At the DFT (PBEsol) level, TiHf₂N₃ in P2/m shows a cell volume (12 atoms) of 129.8 Å³.

At the r2SCAN+rVV10 level, Rh₂SiSe₅ in Pnnm shows a cell volume (Z = 4) of 655.4 Å³.

According to r2SCAN+U, CoAgF₅ in C2/c has a cell volume of 381.9 Å³, a number of formula units Z of 4 and a volume per atom of 13.64 Å³.

At the HSE12s level, AlWB₄ in P6/mmm shows a cell volume (Z = 1) of 51.17 Å³ and a volume per atom of 8.528 Å³.

At the r2SCAN+rVV10 level, Pt₈Te in I4/mmm shows a cell volume (18 atoms) of 284.9 Å³ and a volume per atom of 15.83 Å³.

According to rVV10, KB₃O₅ in P2₁/c has a cell volume of 1304 Å³ and a number of formula units Z of 12.

According to r2SCAN meta-GGA, Pb₄SSe₃ in Cmmm has a cell volume of 459.9 Å³ and a number of atoms in the cell of 16.

At the r2SCAN meta-GGA level, Sn4S7O in R3m shows a cell volume (hexagonal axes) of 807.4 Å³ and a number of atoms in the cell of 36.

At the MACE-MPA-0 (machine-learned potential) level, ZnMg₄S₅ in I4/m shows a cell volume of 350.2 Å³ and a number of formula units Z of 2.

At the DFT (PBEsol) level, Pb₅S₄Se in I4/mmm shows a cell volume of 524.0 Å³ and a number of atoms in the cell of 20.

According to HSE06 hybrid DFT, TiIn7 in Fm-3m has a cell volume of 757.1 Å³, a number of atoms in the cell of 32 and a volume per atom of 23.66 Å³.

At the r2SCAN meta-GGA level, LaO₂ in Amm2 shows a cell volume of 186.0 Å³ and a number of atoms in the cell of 12.

At the PET-MAD-S 1.6 (machine-learned potential) level, fluorite MgF2 in Fm-3m shows a cell volume of 118.9 Å³ and a number of formula units Z of 4.

At the HSE06 hybrid DFT level, Fe₈CoZn₃O₁₆ in P4̄m2 shows a cell volume of 300.4 Å³ and a number of atoms in the cell of 28.

At the DFT (PBEsol) level, AgTi in Pm3̄m shows a cell volume (Z = 1) of 33.73 Å³.

At the DFT (PBEsol) level, MoW₂S₈O in Cmmm shows a cell volume (24 atoms) of 626.7 Å³.